TiNb2Ga in P4/mmm / DFT-r2SCAN / zz component of the Ti electric-field-gradient tensor in its principal axis system: -5.15 ×10²¹ V/m² / titanium electric field gradient (EFG) asymmetry parameter: 0.00 / magnitude of the Ti quadrupole coupling constant: 30.8 MHz / highest nuclear quadrupole resonance frequency of titanium: 6.59 MHz / zz component of the Nb electric-field-gradient tensor in its principal axis system: -4.00 ×10²¹ V/m² / niobium electric field gradient (EFG) asymmetry parameter: 0.70
ordered Sr0.5Ca0.5GeN2 in I-4 / DFT-r2SCAN / zz component of the Sr electric-field-gradient tensor in its principal axis system: 8.09 ×10²¹ V/m² / strontium electric field gradient (EFG) asymmetry parameter: 0.00 / magnitude of the Sr quadrupole coupling constant: 59.7 MHz / highest nuclear quadrupole resonance frequency of strontium: 9.94 MHz / zz component of the Ca electric-field-gradient tensor in its principal axis system: 5.56 ×10²¹ V/m² / calcium electric field gradient (EFG) asymmetry parameter: 0.00
CeMo2Si2C in P4/mmm / DFT-r2SCAN / zz component of the C electric-field-gradient tensor in its principal axis system: 2.46 ×10²¹ V/m² / carbon electric field gradient (EFG) asymmetry parameter: 0.00
HfZr2Ni3PdAs4 in Pm / DFT-r2SCAN / zz component of the Hf electric-field-gradient tensor in its principal axis system: -9.32 ×10²¹ V/m² / hafnium electric field gradient (EFG) asymmetry parameter: 0.00 / magnitude of the Hf quadrupole coupling constant: 760 MHz / highest nuclear quadrupole resonance frequency of hafnium: 163 MHz
C12H7Cl4NO2S in P-1 / r2SCAN+rVV10 / zz component of the N electric-field-gradient tensor in its principal axis system: -9.95 ×10²¹ V/m² / nitrogen electric field gradient (EFG) asymmetry parameter: 0.41 / magnitude of the N quadrupole coupling constant: 4.92 MHz / highest nuclear quadrupole resonance frequency of nitrogen: 4.19 MHz / zz component of the S electric-field-gradient tensor in its principal axis system: 4.78 ×10²¹ V/m² / sulfur electric field gradient (EFG) asymmetry parameter: 0.14
Na4P2S6 in C2/m / DFT-r2SCAN / zz component of the P electric-field-gradient tensor in its principal axis system: 0.49 ×10²¹ V/m² / phosphorus electric field gradient (EFG) asymmetry parameter: 0.90
LaCuGa2Al in I-4m2 / DFT-r2SCAN / zz component of the Al electric-field-gradient tensor in its principal axis system: -1.59 ×10²¹ V/m² / aluminum electric field gradient (EFG) asymmetry parameter: 0.00 / magnitude of the Al quadrupole coupling constant: 5.63 MHz / highest nuclear quadrupole resonance frequency of aluminum: 1.69 MHz
Tl3Sc3HfS8 in R-3m / DFT-r2SCAN / zz component of the Hf electric-field-gradient tensor in its principal axis system: 1.32 ×10²¹ V/m² / hafnium electric field gradient (EFG) asymmetry parameter: 0.00 / magnitude of the Hf quadrupole coupling constant: 107 MHz / highest nuclear quadrupole resonance frequency of hafnium: 23.0 MHz
Ta2CAs in P63/mmc / DFT-r2SCAN / zz component of the As electric-field-gradient tensor in its principal axis system: -1.74 ×10²¹ V/m² / arsenic electric field gradient (EFG) asymmetry parameter: 0.00 / magnitude of the As quadrupole coupling constant: 13.1 MHz / highest nuclear quadrupole resonance frequency of arsenic: 6.55 MHz
FeCo6Ni5 in Immm / DFT-r2SCAN / zz component of the Fe electric-field-gradient tensor in its principal axis system: -2.46 ×10²¹ V/m² / iron electric field gradient (EFG) asymmetry parameter: 0.56
Sr2Au7Zn in P-4m2 / DFT-r2SCAN / zz component of the Sr electric-field-gradient tensor in its principal axis system: 4.39 ×10²¹ V/m² / strontium electric field gradient (EFG) asymmetry parameter: 0.09 / magnitude of the Sr quadrupole coupling constant: 32.4 MHz / highest nuclear quadrupole resonance frequency of strontium: 5.40 MHz / zz component of the Zn electric-field-gradient tensor in its principal axis system: 0.95 ×10²¹ V/m² / zinc electric field gradient (EFG) asymmetry parameter: 0.00
NbV2Pd8 in C2/m / DFT-r2SCAN / zz component of the Nb electric-field-gradient tensor in its principal axis system: -1.96 ×10²¹ V/m² / niobium electric field gradient (EFG) asymmetry parameter: 0.91 / magnitude of the Nb quadrupole coupling constant: 15.2 MHz / highest nuclear quadrupole resonance frequency of niobium: 2.35 MHz / zz component of the V electric-field-gradient tensor in its principal axis system: -0.84 ×10²¹ V/m² / vanadium electric field gradient (EFG) asymmetry parameter: 0.85